Ti4MoC5 in R-3m
functional: r²SCAN
theoretical band gap E<sub>g</sub>: 0.00 eV